Q: What does r2SCAN+rVV10 give for C17H16N2O3 (P-1)?
A: The electron effective mass is 15.00 m₀.